Simulation summary

crystal, symmetry, functional, rms atomic displacement of vanadium per Cartesian direction at 0 K [Å], rms atomic displacement of oxygen per Cartesian direction at 0 K [Å], rms atomic displacement of fluorine per Cartesian direction at 0 K [Å]
VOF (vanadium(III) oxyfluoride), "P21, #4", r2SCAN+U, 0.038, 0.054, 0.058